First-principles data

monoclinic PbCr5Se8 in C2/m, no. 12 / DFT (r2SCAN) / average Pb Bader charge: 0.69 e / average Cr Bader charge: 1.25 e / average Se Bader charge: -0.86 e
triclinic Ba2PbOsO6 in P-1, no. 2 / DFT (r2SCAN) / average Ba Bader charge: 1.60 e / average Pb Bader charge: 1.41 e / average Os Bader charge: 2.51 e / average O Bader charge: -1.19 e
rhombohedral Li3Tl3MgBr8 in R-3m, no. 166 / r2SCAN+rVV10 / average Li Bader charge: 0.91 e / average Tl Bader charge: 0.67 e / average Mg Bader charge: 1.72 e / average Br Bader charge: -0.81 e
monoclinic Ga4SnSe7 in Pc, no. 7 / r2SCAN+rVV10 / average Ga Bader charge: 1.06 e / average Sn Bader charge: 0.94 e / average Se Bader charge: -0.74 e
monoclinic Li2LaYTe4 in P2/m, no. 10 / r2SCAN+rVV10 / average Li Bader charge: 0.91 e / average La Bader charge: 1.72 e / average Y Bader charge: 1.87 e / average Te Bader charge: -1.35 e
hexagonal MgRhZn6 in P6/mmm, no. 191 / DFT (r2SCAN) / average Mg Bader charge: 1.60 e / average Rh Bader charge: -0.92 e / average Zn Bader charge: -0.11 e
C19H31ClN2O in P1 / r2SCAN+rVV10 / average C Bader charge: 0.12 e / average H Bader charge: 0.06 e / average O Bader charge: -1.25 e / average N Bader charge: -1.16 e / average Cl Bader charge: -0.77 e
Pd2AuO4 in I41/a / DFT (r2SCAN) / average Pd Bader charge: 1.07 e / average Au Bader charge: 1.27 e / average O Bader charge: -0.85 e
orthorhombic NaSiON in Pca21, no. 29 / DFT (r2SCAN) / average Na Bader charge: 0.87 e / average Si Bader charge: 3.22 e / average O Bader charge: -1.67 e / average N Bader charge: -2.43 e
Ti3WIr2 in Cmmm / DFT (r2SCAN) / average Ti Bader charge: 1.43 e / average W Bader charge: -0.87 e / average Ir Bader charge: -1.71 e
orthorhombic Cs3Li2I5 in Imm2, no. 44 / r2SCAN+rVV10 / average Cs Bader charge: 0.82 e / average Li Bader charge: 0.89 e / average I Bader charge: -0.85 e
ScCuB in Cmcm / DFT (r2SCAN) / average Sc Bader charge: 1.59 e / average Cu Bader charge: -0.54 e / average B Bader charge: -1.05 e
triclinic C22H26CuF6N6O2Si in P-1, no. 2 / r2SCAN+rVV10 / average N Bader charge: -1.33 e / average H Bader charge: 0.15 e / average Cu Bader charge: 1.16 e / average Si Bader charge: 3.41 e / average C Bader charge: 0.32 e / average O Bader charge: -1.19 e
monoclinic Tl6I5Cl in C2/m, no. 12 / r2SCAN+rVV10 / average Tl Bader charge: 0.61 e / average I Bader charge: -0.59 e / average Cl Bader charge: -0.73 e
La3GaO in Pm-3m / r2SCAN+rVV10 / average La Bader charge: 1.08 e / average Ga Bader charge: -1.76 e / average O Bader charge: -1.48 e
tetragonal K3Ni2F7 in I4/mmm, no. 139 / r2SCAN+U / average K Bader charge: 0.89 e / average Ni Bader charge: 1.48 e / average F Bader charge: -0.81 e